DFT results

According to r²SCAN, ScMg3Pd4 (space group #123) has a 3d orbital population per Sc atom (occupied states) of 1.8, a centre of gravity of the occupied Sc 3d states with respect to the Fermi energy of -2.71 eV, a 4d orbital population per Pd atom (occupied states) of 9.5 and a centre of gravity of the occupied Pd 4d states with respect to the Fermi energy of -3.41 eV.
According to r2SCAN+rVV10, C30H30CoN4O10 (space group P-1) has a 2p orbital population per N atom (occupied states) of 2.5, a mean energy of the filled nitrogen 2p states measured from the valence band edge of -7.98 eV, a 1s orbital population per H atom (occupied states) of 0.6, a mean energy of the filled hydrogen 1s states measured from the valence band edge of -6.36 eV, a 3d orbital population per Co atom (occupied states) of 7.2 and a mean energy of the filled cobalt 3d states measured from the valence band edge of -1.73 eV.